When TlAlMo2O8 (space group P-3m1) is calculated with DFT (r2SCAN), the formation energy is -2.3 eV per atom.
We ran r2SCAN+rVV10 on C4H12N6O3 (space group P-1) and found that its formation energy is -0.3 eV per atom.
We ran r2SCAN+D3 on Cr3B4 (space group Immm) and found that its formation energy is -0.4 eV per atom. Measurements on it find a formation enthalpy of -281.2 kJ/mol (orthorhombic, 298 K).
We ran DFT-PBEsol on Nb3VZn2C2 (space group P3m1) and found that its formation energy is -0.4 eV per atom.
When AgIr2CuAl4 (space group P4mm) is calculated with DFT (r2SCAN), the formation energy is -0.6 eV per atom.
We ran r2SCAN+rVV10 on Al4As2Se3 (space group P21) and found that its formation energy is -0.8 eV per atom.
When Mn2PdCl8 (space group C2/m) is calculated with r2SCAN+U+rVV10, the formation energy is -1.0 eV per atom.
We ran SevenNet-0 (machine-learned potential) on NbIr2Cu (space group P4/mmm) and found that its formation energy is -0.3 eV per atom.